Computed values

Calculations on Ba2S2Se2Zr (#139) (absolute temperature 300 K) with r²SCAN+rVV10 yield an a-axis phonon thermal conductivity κph of 2.7 W m⁻¹ K⁻¹, a lattice thermal conductivity along the b axis of 2.7 W m⁻¹ K⁻¹ and a phonon thermal conductivity parallel to c of 1.3 W m⁻¹ K⁻¹.

Calculations on half-Heusler HoNiSb (absolute temperature 600 K) with r²SCAN yield a phonon thermal conductivity of 4.7 W m⁻¹ K⁻¹, a kL (no isotope scattering) of 4.7 W m⁻¹ K⁻¹, a phonon thermal conductivity for a grain size of 100 nm of 3.7 W m⁻¹ K⁻¹, a lattice thermal diffusivity αL of 2.4 mm²/s, a volumetric heat capacity at constant volume of 1.98 MJ/(m³ K) and a heat-capacity-weighted mean anharmonic linewidth relative to frequency (%) of 2.3.

Calculations on Sr2ScTaO6 (P21/c) (at 600 K) with r²SCAN yield an a-axis phonon thermal conductivity κph of 2.0 W m⁻¹ K⁻¹, a lattice thermal conductivity along the b axis of 2.1 W m⁻¹ K⁻¹ and a phonon thermal conductivity parallel to c of 2.0 W m⁻¹ K⁻¹.

Calculations on Ba2IrMgO6 (#225) (absolute temperature 300 K) with r²SCAN yield a phonon thermal conductivity of 8.2 W m⁻¹ K⁻¹, a kL (no isotope scattering) of 8.2 W m⁻¹ K⁻¹, a phonon thermal conductivity for a grain size of 100 nm of 5.2 W m⁻¹ K⁻¹, a lattice thermal diffusivity αL of 3.2 mm²/s, a volumetric heat capacity at constant volume of 2.53 MJ/(m³ K) and a heat-capacity-weighted mean anharmonic linewidth relative to frequency (%) of 1.5.